Simulation summary

At the DFT-LDA level, ZnBa6Li2 [Fmmm, #69] shows a volume per atom of 40.4 Å³/atom.
At the HSE06 hybrid DFT level, Al2Ca3N4 [Pnna, #52] shows a computed Eg of 3.63 eV.